DFT results

crystal & symmetry & functional & result \\
\hline
MgNbPt$_{2}$ & P4/mmm, No. 123 & DFT-r2SCAN & cell volume (4 atoms) 63.28 Å³ \\
MgZnSSe & P6$_{3}$mc, No. 186 & DFT-r2SCAN & cell volume 181.7 Å³; number of atoms in the cell 8 \\
NaBiS$_{2}$ & R-3m, No. 166 & revPBE & unit cell volume (hexagonal axes) 306.6 Å³; number of atoms in the cell 12 \\
RbMn$_{2}$O$_{3}$(OH) & P-1, No. 2 & r²SCAN+U+rVV10 & unit-cell volume (16 atoms) 184.8 Å³ \\